Formula & Space group & Method & Result \\
\hline
Ba2CoAl & R3m & r2SCAN+rVV10 & unit cell volume (hexagonal axes, 12 atoms) 421.3 Å³; volume per atom 35.10 Å³ \\
tetragonal Pb$_2$Fe$_2$O$_5$ & I4/mmm & r2SCAN+U & unit cell volume (18 atoms) 309.8 Å³ \\
Zn2Si2PSb2As & C2 & hybrid DFT (HSE06) & unit cell volume 380.0 Å³; number of formula units Z 2 \\
monoclinic InCrV$_2$O$_8$ & C2/m & PET-OMat-S (machine-learned potential) & unit cell volume (Z = 2) 318.8 Å³ \\
Pt2GeSi & P4mm & DFT (PBEsol) & unit cell volume 60.14 Å³; number of formula units Z 1 \\
Heusler Ru$_2$MnSi & Fm$\bar{3}$m & DFT (r2SCAN) & unit cell volume (Z = 4) 203.5 Å³; volume per atom 12.72 Å³ \\
monoclinic Mg$_8$Cd$_{16}$Zn$_7$PdO$_{32}$ & C2/m & r2SCANh & unit cell volume (128 atoms) 1443 Å³ \\
VS2 & P-3m1 & DFT (LDA) & unit cell volume (Z = 1) 46.24 Å³ \\